Computed values

Crystal & Symmetry & Functional & Result \\
\hline
ordered InP0.25As0.375Sb0.375 & P3m1 & MACE-MPA-0 (machine-learned potential) & unit cell volume (16 atoms) 499.2 Å³ \\
V2CrFe & Fm-3m & PET-OMAD-S (machine-learned potential) & unit cell volume 184.8 Å³; number of atoms in the cell 16; volume per atom 11.55 Å³ \\
La4Ti5Te3O24 & P1 & r2SCAN & unit cell volume (36 atoms) 481.0 Å³; volume per atom 13.36 Å³ \\
m-hafnia & - & r2SCAN & unit cell volume (12 atoms) 138.4 Å³ \\
Cs2HfTe3 & C2/m & r2SCAN+rVV10 & unit cell volume 1141 Å³; number of formula units Z 4 \\
CuAuZnSiSe4 & I-4 & HSE06 & unit cell volume (Z = 2) 364.0 Å³ \\
CsGaO2 & C2/c & r2SCAN & unit cell volume 347.2 Å³; number of atoms in the cell 16; volume per atom 21.70 Å³ \\
CaLaCrWO6 & Pc & r2SCAN+U & unit cell volume (20 atoms) 240.2 Å³ \\
NaTlFe2Br8 & C2/m & r2SCAN+U+rVV10 & unit cell volume 799.4 Å³; number of formula units Z 2 \\
Hf3ZrGaSi & C2 & PBEsol & unit cell volume 225.8 Å³; number of formula units Z 2; volume per atom 18.81 Å³ \\
Cu3AgIn3Sn & Pmm2 & r2SCAN & unit cell volume (Z = 1) 148.6 Å³ \\
Pt2PbBi2Sb & Pm & r2SCAN+rVV10 & unit cell volume 152.8 Å³; number of formula units Z 1 \\
sodium tantalate (NaTaO3) & R-3c & B3LYP & unit cell volume (hexagonal axes) 361.8 Å³; number of formula units Z 6 \\
TiNbSi2 & Immm & PBEsol & unit cell volume (Z = 2) 118.8 Å³ \\
Ca2Al3Ga5 & Pm & optPBE-vdW & unit cell volume 207.9 Å³; number of formula units Z 1 \\
AgAl5 & P4/mmm & PBEsol & unit cell volume 97.51 Å³; number of atoms in the cell 6 \\